crystal & symmetry & method & mass per unit volume [g/cm3] & signed distance to the hull of all other phases (positive above) [meV per atom] & cohesive energy [eV/atom] & observed \\
\hline
Mg2CaSb2 & P-3m1, no. 164 & r2SCAN+rVV10 & 3.92 & -102 & 3.17 & density = 3.95 g/cm³ (Al2CaSi2 type, direct density measurement) \\